Simulation summary

[DFT-r2SCAN] fcc Ir in Fm-3m: electron-phonon coupling constant λ = 0.426, electrons' mean free path at 300 K = 8.622 nm; vs expt.: electron–phonon coupling constant 0.33 (by McMillan's formula, from Tc and Debye temperature with mu* = 0.13)
[DFT-PBEsol] Ta2Al3 in Fdd2: electron-phonon coupling constant λ = 0.976, electrons' mean free path at 300 K = 1.837 nm
[DFT-r2SCAN] Nb3Ru in Immm: electron-phonon coupling constant λ = 0.338, electrons' mean free path at 300 K = 10.90 nm
[DFT-r2SCAN] ZrAgInSn in Pmmm: electron-phonon coupling constant λ = 0.350, electrons' mean free path at 300 K = 10.60 nm